Calculated properties

RbTi<sub>3</sub>N<sub>4</sub> (space group P2<sub>1</sub>/m, No. 11) by DFT (r2SCAN) -> volume of the conventional unit cell 516.2 Å³, number of atoms in the cell 32
V<sub>3</sub>Mo<sub>2</sub> (space group R-3m, No. 166) by DFT (r2SCAN) -> volume of the conventional unit cell (hexagonal axes) 211.8 Å³, number of formula units Z 3
NiIr2Pt (space group I-4m2) by DFT (r2SCAN) -> volume of the conventional unit cell 109.1 Å³, number of atoms in the cell 8
FeAl2B2 (space group P4/mbm) by DFT (r2SCAN) -> volume of the conventional unit cell (10 atoms) 95.30 Å³
MgHg<sub>4</sub>SeTe<sub>4</sub> (space group Imm2, No. 44) by HISS -> volume of the conventional unit cell 659.0 Å³, number of formula units Z 2, volume per atom 32.95 Å³
YAlN<sub>2</sub> (space group P4/mmm, No. 123) by PBE+D2 -> volume of the conventional unit cell 48.80 Å³, number of formula units Z 1, volume per atom 12.20 Å³
CsCl-type ScAl by r2SCAN+rVV10 -> volume of the conventional unit cell (2 atoms) 38.04 Å³, volume per atom 19.02 Å³
KNH<sub>2</sub>SO<sub>3</sub> (space group Pbcm, No. 57) by DFT (r2SCAN) -> volume of the conventional unit cell 402.2 Å³, number of atoms in the cell 32, volume per atom 12.57 Å³
GaNb3N6 (space group P1) by DFT (r2SCAN) -> volume of the conventional unit cell (80 atoms) 1003 Å³, volume per atom 12.54 Å³
tetragonal ZrTi2AgN (space group #123) by r2SCAN+D3(BJ)+SOC -> volume of the conventional unit cell 75.55 Å³, number of formula units Z 1
HgIn<sub>3</sub>Ge<sub>3</sub>TaO<sub>14</sub> (space group R-3m, No. 166) by HSEsol -> volume of the conventional unit cell (hexagonal axes) 714.8 Å³, number of atoms in the cell 66
FeCuNi<sub>2</sub> (space group P2/m, No. 10) by EAM (force field) -> volume of the conventional unit cell (4 atoms) 45.27 Å³
MoAs<sub>2</sub> (space group P-6m2, No. 187) by PET-OMAD-S (machine-learned potential) -> volume of the conventional unit cell 55.53 Å³, number of atoms in the cell 3
GaAl<sub>3</sub>BP<sub>5</sub> (space group R3m, No. 160) by DFT-PBEsol -> volume of the conventional unit cell (hexagonal axes) 559.2 Å³, number of atoms in the cell 30
TiRuPtAl (space group P4mm, No. 99) by DFT-PBEsol -> volume of the conventional unit cell 56.97 Å³, number of atoms in the cell 4
CrTiCN (space group Cm, No. 8) by DFT-PBEsol -> volume of the conventional unit cell (8 atoms) 71.78 Å³, volume per atom 8.972 Å³
TiNb<sub>2</sub>C<sub>2</sub> (space group C2/c, No. 15) by DFT (r2SCAN) -> volume of the conventional unit cell 257.6 Å³, number of formula units Z 4
YNi<sub>2</sub>Cu (space group R-3m, No. 166) by DFT (r2SCAN) -> volume of the conventional unit cell (hexagonal axes) 521.6 Å³, number of formula units Z 9, volume per atom 14.49 Å³
Ga<sub>2</sub>AlSb<sub>3</sub> (space group Cm, No. 8) by r2SCANh+SOC -> volume of the conventional unit cell (24 atoms) 692.1 Å³
Li<sub>2</sub>MgPb<sub>3</sub> (space group P4/mmm, No. 123) by DFT (r2SCAN) -> volume of the conventional unit cell (Z = 1) 140.8 Å³, volume per atom 23.47 Å³
Tl<sub>2</sub>In<sub>2</sub>IClBr<sub>2</sub> (space group P4mm, No. 99) by PET-OMAD-S (machine-learned potential) -> volume of the conventional unit cell 243.4 Å³, number of formula units Z 1
PdCuSn2 (space group Pnnm) by MACE-MPA-0 (machine-learned potential) -> volume of the conventional unit cell 161.0 Å³, number of atoms in the cell 8
PbSnS<sub>2</sub> (space group R-3m, No. 166) by DFT (LDA) -> volume of the conventional unit cell (hexagonal axes, 12 atoms) 293.0 Å³, volume per atom 24.42 Å³
Sr<sub>4</sub>Ga<sub>2</sub>HfWO<sub>12</sub> (space group P4/m, No. 83) by DFT (r2SCAN) -> volume of the conventional unit cell (20 atoms) 248.0 Å³